Calculated properties

Cd1 Ga7 [Fm-3m]
functional: BLYP
volume of the unit cell: 703.6 Å³
number of atoms in the cell: 32
volume per atom: 21.99 Å³

O1 S5 Ti3 [P31m]
functional: rVV10
volume of the conventional unit cell (9 atoms): 170.2 Å³

Cu8 F1 Mo3 O19 S1 [Pm]
functional: HSE06 hybrid DFT
unit cell volume: 440.3 Å³
number of atoms in the cell: 32

dipotassium peroxide [Cmce]
functional: r2SCAN meta-GGA
conventional cell volume (16 atoms): 302.6 Å³
volume per atom: 18.91 Å³

Mg1 Te4 Zn3 [P-4m2]
functional: r2SCAN meta-GGA
cell volume V: 238.6 Å³
number of formula units Z: 1

Al1 Cu1 Si1 Te4 [I-4]
functional: r2SCAN meta-GGA
volume of the unit cell: 416.2 Å³
number of atoms in the cell: 14

Ag1 Ba1 La1 O6 Te1 [F-43m]
functional: MACE-MPA-0 (machine-learned potential)
volume of the unit cell (Z = 4): 602.1 Å³

LiAuS [Cmcm]
functional: DFT (PBEsol)
cell volume V: 266.8 Å³
number of atoms in the cell: 12
volume per atom: 22.23 Å³

Br3 Cl1 Li8 O2 [Amm2]
functional: PBEsol+D3
cell volume V (28 atoms): 392.1 Å³
volume per atom: 14.00 Å³

Ag1 C1 Cu1 [R3]
functional: r2SCAN meta-GGA
cell volume (hexagonal axes): 1914 Å³
number of atoms in the cell: 144

RuCoNiGe6 [C2/c]
functional: DFT (PBE)
unit cell volume: 581.9 Å³
number of atoms in the cell: 36

yttrium monoaluminate [R-3c]
functional: DFT (PBE)
unit-cell volume (hexagonal axes, Z = 6): 310.8 Å³

Ni2 P2 Zr1 [I4/mmm]
functional: WC
cell volume V (10 atoms): 128.1 Å³

Cu4 In3 Pd3 Sn2 [Cm]
functional: DFT (PBEsol)
volume of the conventional unit cell: 442.1 Å³
number of formula units Z: 2
volume per atom: 18.42 Å³

Ni1 Sb9 Zr5 [P4/n]
functional: DFT (PBE)
cell volume V: 698.4 Å³
number of atoms in the cell: 30

Hf3 In1 Ni4 Sn3 Ta1 [P-4m2]
functional: r2SCAN meta-GGA
unit cell volume (24 atoms): 441.4 Å³

iridarsenite (iridium diarsenide)
functional: revTPSS
volume of the unit cell (12 atoms): 208.7 Å³

LiOH [Ama2]
functional: SevenNet-l3i5 (machine-learned potential)
unit cell volume (12 atoms): 96.62 Å³

PbHfS3 [Pm-3m]
functional: HSE06 hybrid DFT
cell volume: 119.8 Å³
number of atoms in the cell: 5
volume per atom: 23.95 Å³

N1 Nb2 Ti1 [P4/nmm]
functional: PET-OMat-S (machine-learned potential)
unit cell volume: 114.7 Å³
number of formula units Z: 2

Te2 V5 [I4/mmm]
functional: r2SCAN+D3(BJ)
volume of the conventional unit cell: 239.5 Å³
number of atoms in the cell: 14

ordered Hf0.5Ti0.5O2 [Pc]
functional: MACE-MPA-0 (machine-learned potential)
unit cell volume (12 atoms): 132.7 Å³

Mo2 Ta1 Te8 Ti1 [Pmm2]
functional: r2SCAN+rVV10
unit cell volume (Z = 1): 316.2 Å³
volume per atom: 26.35 Å³

Ag2 K1 Nb1 Se4 [Ama2]
functional: r2SCAN+rVV10
conventional cell volume (32 atoms): 930.6 Å³
volume per atom: 29.08 Å³